Calculated properties

With HSE06, we obtain for TiCu4Te2S2 (#42) a unit-cell volume (36 atoms) of 756.4 Å³.
Calculations on WNbTa4 (#123) with PET-OMat-S (machine-learned potential) yield a unit cell volume (6 atoms) of 107.1 Å³.
Calculations on Pd5Ni2 (#12) with r2SCAN yield a unit-cell volume (14 atoms) of 194.9 Å³.
With PBEsol, we obtain for ZnSe (R3m) a cell volume (hexagonal axes, Z = 9) of 403.5 Å³ and a volume per atom of 22.42 Å³.
Calculations on CdNa2Si (#216) with r2SCAN yield a cell volume V of 325.8 Å³, a number of formula units Z of 4 and a volume per atom of 20.36 Å³.
Calculations on MnIn2TiO6 (P-6m2) with LDA yield a unit cell volume of 113.6 Å³ and a number of formula units Z of 1.
With PBE, we obtain for HgCuSeCl (#55) a volume of the conventional unit cell of 408.5 Å³ and a number of formula units Z of 4.
Calculations on BiSnBaNaO6 (#216) with r2SCAN yield a conventional cell volume of 562.9 Å³ and a number of atoms in the cell of 40.
Calculations on NbTaZn4N6 (#8) with AM05 yield a cell volume V of 299.8 Å³ and a number of atoms in the cell of 24.
With r²SCAN+rVV10, we obtain for MoTaS3Te (#10) a unit-cell volume (12 atoms) of 244.5 Å³.
Calculations on AlGa4N4As (#44) with LDA yield a unit cell volume of 255.8 Å³ and a number of atoms in the cell of 20.
With PBE, we obtain for GaBP2 (#160) a cell volume (hexagonal axes) of 193.0 Å³ and a number of formula units Z of 3.
With PBEsol, we obtain for Co4TaTi5 (#123) a volume of the conventional unit cell of 135.5 Å³, a number of atoms in the cell of 10 and a volume per atom of 13.55 Å³.
With r2SCAN, we obtain for In5N4P (#160) a volume of the conventional unit cell (hexagonal axes, 30 atoms) of 520.2 Å³.
With PBEsol, we obtain for GaZnPdIr2FeTi2 (#24) a cell volume of 435.6 Å³ and a number of formula units Z of 4.
With PBEsol, we obtain for CuCs2H4 (#139) a unit-cell volume of 317.5 Å³, a number of formula units Z of 2 and a volume per atom of 22.68 Å³.
With LDA, we obtain for ZnCoTe2 (#160) a cell volume (hexagonal axes, Z = 3) of 284.6 Å³ and a volume per atom of 23.72 Å³.
With r2SCAN, we obtain for CsTi2Ru4As2 (I4/mmm) a unit-cell volume (Z = 2) of 370.6 Å³.
Calculations on Co3Ru3TiTa (#99) with PET-OMat-S (machine-learned potential) yield a unit-cell volume of 105.5 Å³, a number of formula units Z of 1 and a volume per atom of 13.19 Å³.
With PET-OMat-S+D3(BJ) (machine-learned potential), we obtain for chalcopyrite AlGaP2 a conventional cell volume (16 atoms) of 323.5 Å³.
With PBEsol, we obtain for Cs2CdGeS4 (I-4) a cell volume of 475.8 Å³ and a number of formula units Z of 2.
With r²SCAN+rVV10, we obtain for YLaO4 (#1) a unit cell volume of 168.0 Å³ and a number of atoms in the cell of 12.
With SG4, we obtain for Rh2VTi (#123) a unit cell volume of 55.35 Å³ and a number of atoms in the cell of 4.
With r2SCAN, we obtain for Al3Ti4Si (#51) a cell volume V (16 atoms) of 248.6 Å³ and a volume per atom of 15.54 Å³.
Calculations on AlInSc2N4 (#160) with TPSS yield a cell volume (hexagonal axes, 24 atoms) of 265.9 Å³ and a volume per atom of 11.08 Å³.
With LAK, we obtain for IrW7 (#200) a unit cell volume of 130.4 Å³ and a number of formula units Z of 1.
Calculations on BiIn5Ag2Ni2 (#156) with r²SCAN+rVV10 yield a volume of the unit cell of 207.4 Å³, a number of atoms in the cell of 10 and a volume per atom of 20.74 Å³.
Calculations on Cu2ClBr (#26) with PET-OMAD-S (machine-learned potential) yield a unit cell volume of 160.6 Å³ and a number of formula units Z of 2.
Calculations on InCuMg2 (#65) with vdW-DF3-opt1 yield a unit cell volume of 149.2 Å³, a number of formula units Z of 2 and a volume per atom of 18.65 Å³.
Calculations on Sr2CaTeO6 (Fm-3m) with r2SCAN yield a unit cell volume of 561.6 Å³ and a number of formula units Z of 4.
With PET-OMat-S+D3(BJ) (machine-learned potential), we obtain for HP1-SiS2 (#14) a cell volume of 267.2 Å³, a number of formula units Z of 4 and a volume per atom of 22.26 Å³.
Calculations on Cu2PdY3 (#123) with PBEsol yield a volume of the conventional unit cell (6 atoms) of 122.1 Å³.